DFT results

Q: What does DFT-r2SCAN give for Y2Au4InSn in R-3m?
A: The unit cell volume (hexagonal axes, 24 atoms) is 508.6 Å³.

Task: estimate the DFT-PBEsol result for monoclinic Ge1 K1 Na3 Nb2 O12 Te1 in C2/m.
Answer: unit cell volume 538.4 Å³ and number of formula units Z 2

Task: estimate the vdW-DF-cx result for ZrTi2S in Cmcm.
Answer: volume of the unit cell (16 atoms) 257.4 Å³ and volume per atom 16.09 Å³

Q: What does DFT-PBEsol give for ScZrBi in I4/mmm?
A: The unit cell volume is 279.6 Å³ and the number of formula units Z is 4.

Task: estimate the MACE-MPA-0 (machine-learned potential) result for rhombohedral Lu1 O6 Y3 in R3.
Answer: unit cell volume (hexagonal axes) 437.6 Å³ and number of formula units Z 3

Task: estimate the PET-OMat-S (machine-learned potential) result for tetragonal Fe2 O6 Pb1 Sn1 in P4/mmm.
Answer: unit cell volume (10 atoms) 119.7 Å³

Task: estimate the DFT-r2SCAN result for orthorhombic Ag1 Cs2 Cu3 K2 in Pmm2.
Answer: cell volume V 296.9 Å³ and number of formula units Z 1

Q: What does DFT-PBEsol give for tetragonal Ca2 Mg1 Sr2 in I4/mmm?
A: The unit cell volume is 407.4 Å³ and the number of atoms in the cell is 10.